Ag2MgHgCl6 in R3 was studied in DFT-r2SCAN, where its in-plane (ab) hole effective mass equals 3.9 mₑ and its effective mass of holes in the c direction equals 5.1 mₑ.
Within DFT (LDA), a neutral W vacancy (site 2 of 2) in NbW2S3Se3 in P3m1 (36-atom host supercell) (remark: doubtful: the cells may differ in a second way, such as a distortion that only some of them made, so their differences needn't come from the stated change) is found to have a DOS within ~0.4 eV of EF of 0.455 states/eV per atom.